| formula | symmetry | functional | B<sub>0</sub> [GPa] |
|---|---|---|---|
| C<sub>8</sub>H<sub>8</sub>BrNO<sub>2</sub> | P2<sub>1</sub>, no. 4 | r2SCAN+rVV10 | 12 |